[DFT (r2SCAN)] Ta2VN5 (Cmc21): energy above competing phases = 112 meV/atom
[DFT (PBEsol)] YAgZn (P-6m2): bulk modulus = 74 GPa
[DFT (r2SCAN)] NiAgSb4 (P21/c): volume = 23.0 Å³ per atom
[r2SCAN+rVV10] CuIn3Se5 (P1), neutral V_Cu defect: change of the net moment by a vacancy = 0.00 μB
[r2SCAN+D3(BJ)] Ga3N2P (P3m1), neutral V_Ga defect (next to 1 N), 24-atom supercell, elemental reference states: formation energy = 1.75 eV
[DFT (r2SCAN)] Cs2BaI4 (R-3): net magnetic moment = 0.00 μB per atom
[r2SCAN+D4] Zn4S3Se (Pmm2): lowest optical phonon at the zone centre (negative if imaginary) = 69.31 cm⁻¹, mean electronic relative permittivity = 5.674, long-wavelength refractive index (mean over directions) = 2.382
[r2SCAN+rVV10] BaLaAgSeS2 (Cmcm): hole mass (along a) = 0.62 m_e, hole mass (along c) = 1.2 m_e, hole mass (along b) = 2.0 m_e
[DFT (r2SCAN)] SrTiAsF (P4/nmm): mean Bader charge (Sr) = 1.60 e, mean Bader charge (Ti) = 1.11 e, mean Bader charge (As) = -1.84 e, mean Bader charge (F) = -0.87 e
[HSE06+D3] alpha-arsenic telluride, (001) biaxial strain, ε = -2%: longest distance from Te to its first shell of neighbours = 3.270 Å, strain normal to the (001) plane = 1.384 %
[DFT (r2SCAN)] Pd6PtIn2 (Fmmm): permittivity at 633 nm (ε1) = -9.0, permittivity at 633 nm (ε2) = 16
[r2SCAN + spin-orbit coupling] Ba2CaSnSe4 (P2/m), p-type carriers: Seebeck coefficient at 600 K (doping 1e+18 per cm³) = 680 μV/K, Seebeck coefficient at 600 K (doping 1e+19 per cm³) = 482 μV/K, Seebeck coefficient at 600 K (doping 1e+20 per cm³) = 293 μV/K, Seebeck coefficient at 600 K (doping 1e+21 per cm³) = 129 μV/K
[r2SCAN+U] HfTaVO6 (P42nm): rms displacement at 298 K (O, c) = 0.072 Å, rms displacement at 298 K (O, perpendicular to c) = 0.078 Å
[DFT (r2SCAN)] Mo2CuAl5 (P4/mmm), (101) surface: work function = 4.59 eV
[DFT (r2SCAN)] Sr7Pb2Be6Ti8O31 (P2): density = 5.39 g/cm³, energy above competing phases = 38 meV/atom, cohesive energy = 6.23 eV/atom, states at Fermi level = 0.00 per eV per atom
[DFT (r2SCAN)] Pd14PtIn (Amm2): sizes of spin moments (with spin-orbit coupling, Pt) = 0.20 μB, net spin moment (with spin-orbit coupling) = 3.28 μB per formula unit
[DFT (r2SCAN)] Tl2PBi (I-42d): lattice constant a = 6.506 Å, lattice constant c = 12.75 Å, density = 7.982 g/cm³, mean distance to the nearest neighbour = 2.728 Å, shortest distance from Tl to its first shell of neighbours = 2.648 Å, longest distance from Tl to its first shell of neighbours = 2.967 Å
[r2SCAN+rVV10] GeH/PtSTe vdW heterojunction: binding energy = 8.97 meV/Å², spacing = 2.867 Å, interface dipole = -0.013 eV
[HSE06 + spin-orbit coupling] Na3NpO4(OH)2 (Fdd2), p-type carriers: Seebeck coefficient at 300 K (doping 1e+18 per cm³) = 670 μV/K, Seebeck coefficient at 300 K (doping 1e+19 per cm³) = 472 μV/K, Seebeck coefficient at 300 K (doping 1e+20 per cm³) = 276 μV/K, Seebeck coefficient at 300 K (doping 1e+21 per cm³) = 90 μV/K
[DFT (r2SCAN)] Sr2Pd3PtIn4 (P-4m2): states at Fermi level with spin-orbit coupling = 0.48 per eV per atom
[DFT (r2SCAN)] FePt2 (I41/amd), (110)-layered antiferromagnetic order: net magnetic moment = 0.00 μB per atom
[hybrid DFT (HSE06)] Mg2La2Pd (I4/mmm), (001) biaxial strain, ε = +3% (remark: without LO-TO splitting): highest zone-center phonon frequency = 207 cm⁻¹
[r2SCAN+rVV10] SnSb4Te7 (P21/m): field gradient Vzz (Sn) = -8.22 ×10²¹ V/m², field gradient's asymmetry (Sn) = 0.01
[DFT (r2SCAN)] GaAl2As3 (Imm2), under 1 GPa (remark: without LO-TO splitting): highest zone-center phonon frequency = 368 cm⁻¹